DFT results

MACE-MPA-0 (machine-learned potential) predicts that In<sub>2</sub>SeS(110) (Pmn2<sub>1</sub>) (7.6 Å thick film) (remark: doubtful: a label or description may not fit the structure that was computed) has a surface energy of 0.29 J/m². r2SCAN meta-GGA gives the (111) surface of Na2Pd6P (Fm-3m) a surface energy of 1.26 J/m². r2SCAN meta-GGA gives Pd<sub>5</sub>Tl<sub>3</sub>(011) (Pbcm) a surface energy of 0.90 J/m². r2SCAN meta-GGA gives LaSiP<sub>3</sub>(120) (Pna2<sub>1</sub>) a surface energy of 0.67 J/m². r2SCAN meta-GGA predicts that Th<sub>3</sub>Ni<sub>3</sub>Sb<sub>4</sub>(100) (I-43d) (non-spin-polarized) (remark: may be polar) has a surface energy of 1.44 J/m². DFT (PBEsol) gives the (110) surface of In2AlP3 (Cmc21) (11.9 Å film) a surface energy of 0.67 J/m². r2SCAN meta-GGA predicts that Ca<sub>2</sub>As<sub>2</sub>O<sub>7</sub>(201) (P4<sub>1</sub>2<sub>1</sub>2) has a surface energy of 0.82 J/m². r2SCAN meta-GGA gives EuSi<sub>2</sub>(112) (I4<sub>1</sub>/amd) (top layer Si, then Eu) a surface energy of 0.79 J/m². DFT (PBEsol) gives CsInBr<sub>3</sub>(110) (Fm-3m) (12.1 Å thick film) a surface energy of 0.12 J/m². r2SCAN meta-GGA predicts that the (10-12) surface of CaHf2P3 (P-3m1) has a surface energy of 0.79 J/m². r²SCAN+rVV10 predicts that NiPSe<sub>3</sub>(131) (C2/m) (top layer P, then Ni<sub>2</sub>Se<sub>6</sub>) has a surface energy of 0.52 J/m². r2SCAN meta-GGA gives EuNiGe<sub>2</sub>(110) (Cmcm) (top layer Eu, then Ge) a surface energy of 1.07 J/m². r2SCAN meta-GGA gives YNiZn(11-20) (P-62m) (non-spin-polarized) a surface energy of 1.37 J/m². r²SCAN+rVV10 predicts that the (110) surface of In2SbAs (P-4m2) has a surface energy of 0.71 J/m². r2SCAN meta-GGA predicts that the (10-17) surface of Ta8Ir8Cu3Ga3Sn5 (R3m) (remark: may be polar) has a surface energy of 2.11 J/m². r²SCAN+rVV10 gives K<sub>2</sub>OsCOBr<sub>5</sub>(100) (Pnma) (top layer O, then Br, C and OsBr<sub>2</sub>) a surface energy of 0.15 J/m². r2SCAN meta-GGA predicts that Cs<sub>3</sub>Zn<sub>3</sub>As<sub>2</sub>P(001) (Cmcm) (remark: may be polar) has a surface energy of 0.37 J/m². SevenNet-0 (machine-learned potential) predicts that CaCuAs(11-20) (P-6m2) (4.1 Å thick film) has a surface energy of 0.91 J/m². DFT (PBEsol) gives Ta<sub>3</sub>Mo(100) (Pmma) (9.2 Å thick film) a surface energy of 2.74 J/m². r2SCAN meta-GGA predicts that TaRuRhZn(100) (F-43m) (top layer half a layer of RuRh, then TaZn) has a surface energy of 2.97 J/m². r2SCAN meta-GGA predicts that In<sub>2</sub>CuAu<sub>3</sub>Sn<sub>3</sub>(11-20) (P3m1) (6.9 Å thick film) has a surface energy of 0.60 J/m². r2SCAN meta-GGA predicts that Zr<sub>4</sub>Zn<sub>2</sub>O(111) (P4/mmm) has a surface energy of 1.80 J/m². r2SCAN meta-GGA gives MnGa<sub>3</sub>Nb<sub>11</sub>WO<sub>36</sub>(100) (P1) a surface energy of 0.94 J/m². r2SCAN meta-GGA predicts that the (121) surface of ZnInGaO4 (Imma) has a surface energy of 1.39 J/m².